First-principles data

[DFT-r2SCAN] monoclinic Hf2TiNiPd3As4 (Pm): unit cell volume (Z = 1) = 186.4 Å³
[PBE+D3(BJ)] tetragonal Ti2SiO2 (I-4m2): volume of the unit cell (Z = 2) = 156.8 Å³
[r2SCAN+rVV10] monoclinic C4H14MgN2O10P2 (P21): unit-cell volume = 562.3 Å³, number of formula units Z = 2
[DFT-HSE06] tetragonal K6Au4BrCl (I4/mmm): cell volume V = 761.8 Å³, number of atoms in the cell = 24
[PET-OMAD-S (machine-learned potential)] tetragonal Mg5Pt3 (I4/mcm): unit cell volume (Z = 4) = 551.0 Å³
[DFT-r2SCAN] tetragonal Co4Pt5Ni4 (I4/m): cell volume V (Z = 2) = 330.4 Å³
[DFT (LDA)] rhombohedral Pb7STe6 (R-3m): conventional cell volume (hexagonal axes) = 1296 Å³, number of formula units Z = 3
[DFT (LDA)] In4P2AsSb (R3m): cell volume V (hexagonal axes) = 664.2 Å³, number of atoms in the cell = 24, volume per atom = 27.68 Å³
[r2SCAN+rVV10] tetragonal BaPbCoGe2 (I4mm): conventional cell volume (10 atoms) = 221.7 Å³
[LAK] cubic BaSrCd2 (Fm-3m): volume of the conventional unit cell = 616.7 Å³, number of atoms in the cell = 16
[DFT-PBEsol] TiNbN2 (P4/mmm): conventional cell volume (Z = 1) = 39.74 Å³, volume per atom = 9.935 Å³
[r2SCAN+rVV10] trigonal Ge6W8Mo3As6Te6Se2S14 (P3): volume of the unit cell (Z = 1) = 981.4 Å³, volume per atom = 21.81 Å³
[r2SCAN+rVV10] chalcopyrite CdSnP2 (I-42d): unit cell volume = 403.2 Å³, number of formula units Z = 4
[DFT-PBEsol] Cu4SnGeS6 (Cm): cell volume (24 atoms) = 449.4 Å³
[DFT-HSE06] BaMgAsH (P3m1): unit-cell volume (4 atoms) = 89.14 Å³
[PET-MAD-S 1.6 (machine-learned potential)] aluminium nitride (AlN): volume of the unit cell (4 atoms) = 41.63 Å³
[PET-OMAD-S (machine-learned potential)] TiS (P-6m2): conventional cell volume (Z = 1) = 28.61 Å³
[DFT-HSE06] tetragonal GdBiV2O8 (I-4m2): unit cell volume (Z = 2) = 336.2 Å³
[r2SCAN+D4] trigonal HfTa2Te6 (P-31m): unit cell volume = 257.9 Å³, number of atoms in the cell = 9
[r2SCAN+D3(BJ)] triclinic H3Te2 (P1): unit cell volume = 203.9 Å³, number of formula units Z = 2, volume per atom = 20.39 Å³
[PET-OMAD-S (machine-learned potential)] triclinic W8NbMo (P-1): volume of the unit cell = 158.3 Å³, number of formula units Z = 1, volume per atom = 15.83 Å³
[DFT-r2SCAN] beta-dirubidium carbonate (Pnma): cell volume (24 atoms) = 444.5 Å³
[DFT-r2SCAN] tetragonal WVO4 (I41md): unit cell volume = 251.1 Å³, number of atoms in the cell = 24, volume per atom = 10.46 Å³
[DFT-r2SCAN] monoclinic Na2BaMgI6 (P21): unit cell volume = 753.8 Å³, number of formula units Z = 2
[DFT-r2SCAN] monoclinic CsInTe2 (C2): volume of the unit cell (Z = 4) = 838.6 Å³
[DFT-r2SCAN] BaYAuS3 (Cmcm): volume of the unit cell (24 atoms) = 582.2 Å³
[r2SCAN+U] monoclinic Li5Mn7O16 (P2/m): unit-cell volume (Z = 1) = 271.6 Å³, volume per atom = 9.700 Å³
[PBE+D3(BJ)] W3MoSe4Te2S2 (Pm): unit cell volume = 242.7 Å³, number of formula units Z = 1
[DFT-r2SCAN] Ca2GdTaO6 (P21): volume of the unit cell = 263.4 Å³, number of atoms in the cell = 20
[DFT-r2SCAN] triclinic InAl3SbAs3 (P1): unit-cell volume = 411.7 Å³, number of formula units Z = 2, volume per atom = 25.73 Å³
[PET-OMat-S (machine-learned potential)] orthorhombic BaRh2Cd (Pmmn): cell volume (Z = 2) = 212.4 Å³
[DFT-PBE] monoclinic Cs2ClBr (C2/m): unit-cell volume (16 atoms) = 757.3 Å³